1. orthorhombic Zn2SiO4 (Pbca): HSE total spin moment 0.00 μB/formula unit
2. Ru2Co2Cu (I4mm): r²SCAN (remark: another spin order may be lower) total spin moment 4.08 μB/formula unit
3. rhombohedral Lu4Co6NiGa (R-3m): r²SCAN (remark: the magnetic order is undecided) total spin moment 0.00 μB/formula unit
4. monoclinic Fe2MoO6 (C2): r2SCAN+U total spin moment 0.00 μB/formula unit
5. orthorhombic Cs3Li2AlAs2Te (Cmme): r2SCAN+rVV10 total spin moment 0.00 μB/formula unit
6. CsCl-type LaTl (Pm-3m): r²SCAN total spin moment 0.00 μB/formula unit
7. tetragonal BeIn2Te4 (I-4): r2SCAN+rVV10 total spin moment 0.00 μB/formula unit
8. orthorhombic MnNi3C3 (Pnma): GGA-PBE total spin moment 0.00 μB/formula unit